crystal; symmetry; functional; result
Co2 Pt1 Ti1; P21/m; PET-OMat-S (machine-learned potential); "conventional cell volume 104.5 Å³; number of formula units Z 2"
Fe6AlSbN2; Fm-3m; DFT-PBE; "cell volume V (Z = 4) 458.1 Å³; volume per atom 11.45 Å³"